{"formula": "UCa2F7", "sg": "No. 71", "xc": "r²SCAN", "cell volume V [Å³]": 266.0, "number of atoms in the cell": 20}
{"formula": "Ti4O3N", "sg": "No. 221", "xc": "r²SCAN", "cell volume V (8 atoms) [Å³]": 77.44}
{"formula": "IrZn2", "sg": "Fm-3m", "xc": "GGA-PBEsol", "cell volume V (12 atoms) [Å³]": 196.6, "volume per atom [Å³]": 16.39}
{"formula": "PbB26O40", "sg": "C2", "xc": "HSE", "cell volume V [Å³]": 1347, "number of formula units Z": 2}
{"formula": "Sn4AgAu", "sg": "No. 119", "xc": "GGA-PBEsol", "cell volume V [Å³]": 282.5, "number of formula units Z": 2}
{"formula": "InRbAsH", "sg": "No. 156", "xc": "MS2", "cell volume V [Å³]": 104.7, "number of formula units Z": 1}
{"formula": "AlB2-type ZrB2", "sg": "P6/mmm", "xc": "GGA-PBEsol", "cell volume V [Å³]": 30.27, "number of formula units Z": 1}
{"formula": "CaCu5-type Co5La", "sg": "No. 191", "xc": "GGA-PBE", "cell volume V [Å³]": 87.28, "number of atoms in the cell": 6}